First-principles data

PdAl (R-3) / r²SCAN / unit cell volume (hexagonal axes) 1118 Å³ / number of formula units Z 39 / volume per atom 14.33 Å³